DFT results

Within r²SCAN+D3(BJ), 3R-tungsten disulphide is found to have a unit cell volume (hexagonal axes, 9 atoms) of 161.6 Å³.
W2Ni2CS [Pmn21, #31] was studied in GGA-PBE, where its unit cell volume equals 145.6 Å³ and its number of atoms in the cell equals 12.
Within r²SCAN, CaV2O5 [Pmmn] is found to have a cell volume V (16 atoms) of 199.2 Å³.
Within GGA-PBEsol, Ga4SbAs3 [Pm, #6] is found to have a unit-cell volume (8 atoms) of 192.9 Å³.
Within MACE-MPA-0 (machine-learned potential), NaSnNbBiO6 [F-43m, #216] is found to have a unit cell volume (Z = 4) of 607.6 Å³.
Ni6AgBi [P4/mmm, #123] was studied in DFT-LDA, where its cell volume V equals 98.24 Å³ and its number of formula units Z equals 1.
Within r²SCAN, Tb3Pt2Si3 [Cmcm, #63] is found to have a conventional cell volume (Z = 4) of 629.8 Å³.
Sr2InMnO5F [Pmmm, #47] was studied in GGA-PBEsol (remark: not the ground state), where its conventional cell volume (Z = 1) equals 127.6 Å³.
Within GGA-PBEsol, Rb2K2Zn2SiGe [Amm2, #38] is found to have a unit cell volume of 507.2 Å³, a number of atoms in the cell of 16 and a volume per atom of 31.70 Å³.
Within r²SCAN, Sr2Nb2O5 [Ibam, #72] is found to have a unit-cell volume (Z = 16) of 2049 Å³.
Within PET-MAD-S 1.6+D3(BJ) (machine-learned potential), cubic CaHfF6 is found to have a unit cell volume (Z = 4) of 610.7 Å³ and a volume per atom of 19.08 Å³.
MnCoAl2 [P4/mmm, #123] was studied in GGA-PBEsol, where its cell volume equals 47.70 Å³ and its number of formula units Z equals 1.
Within r²SCANh, Mg3MnTe4 [P-3m1, #164] is found to have a volume of the conventional unit cell (Z = 1) of 208.5 Å³ and a volume per atom of 26.06 Å³.
monocalcium ferrite [Pna21, #33] was studied in r²SCAN+U, where its unit cell volume (28 atoms) equals 424.2 Å³.
Within PET-OMAD-S (machine-learned potential), PtIr2Al6 [Pmmm, #47] is found to have a unit-cell volume of 153.2 Å³ and a number of atoms in the cell of 9.
delafossite PdCoO2 [R-3m, #166] was studied in GGA-PBEsol, where its unit-cell volume (hexagonal axes, Z = 3) equals 120.9 Å³.
Within GGA-PBEsol, GaAl2PAs2 [Cm, #8] is found to have a unit cell volume of 263.8 Å³ and a number of atoms in the cell of 12.
C15H12Ag2N4O6S [P-1, #2] was studied in r²SCAN+rVV10, where its unit-cell volume (Z = 2) equals 840.8 Å³ and its volume per atom equals 10.51 Å³.
Sr6Pt2Au [P-31m, #162] was studied in r²SCAN, where its volume of the conventional unit cell (Z = 1) equals 350.0 Å³ and its volume per atom equals 38.89 Å³.
Within HISS, Heusler MnRu2Sb is found to have a unit cell volume (16 atoms) of 236.6 Å³.
Within r²SCAN+U, Ca2ScWO6 [P21/c, #14] is found to have a volume of the conventional unit cell (Z = 2) of 242.0 Å³.
Within r²SCAN, Ag4Al3GaS8 [C2] is found to have a volume of the unit cell of 679.8 Å³, a number of formula units Z of 2 and a volume per atom of 21.24 Å³.
MnCo2Sn4 [R-3m, #166] was studied in HSE, where its unit cell volume (hexagonal axes) equals 348.0 Å³ and its number of atoms in the cell equals 21.
Within PBE+D3(BJ), WVS2Se2 [P-6m2, #187] is found to have a conventional cell volume of 108.6 Å³ and a number of atoms in the cell of 6.